theta-Al13Fe4
functional: vdW-DF-cx
unit cell volume: 1445 Å³
number of formula units Z: 6

Na2BaMgBi2 (Pmc21)
functional: r2SCAN+rVV10
unit cell volume: 382.7 Å³
number of formula units Z: 2